crystal	method	phonon contribution to the resistivity at 77 K from Ziman's formula with the r2SCAN functional and any spin-orbit coupling (SOC) correction [micro-ohm cm]
L21 Au2HfIn	the Boltzmann equation for a metal (r2SCAN, scaled by Ziman's formula, with PBEsol's spin-orbit correction)	5.18